{"compound": "K₂PoF₆", "space_group": "No. 162", "method": "DFT-PBEsol", "volume [Å³ per atom]": 19}